Computed values

r2SCAN gives Al substituting for Sn in FrSnBr3 (space group Pm-3m) (25% Al) (remark: doubtful) a total spin magnetic moment of the cell of 0.407 μB and a maximum atom-resolved spin moment of 0.129 μB.
r2SCAN+D3(BJ)-ATM predicts that Ge substituting for In in Mg2InPN4 (space group Pmn21) (1 in 8) has a total spin magnetic moment of the cell of 1 μB and a maximum atom-resolved spin moment of 0.117 μB.